Computed values

Compound, Space group, Method, γ [mJ/(mol K²)]
Sr3RuO5, Immm, PBEsol+DMFT, 50.229